orthorhombic Sr4CoTaO8 (Cmmm, No. 65); r2SCAN+U; bulk modulus 141 GPa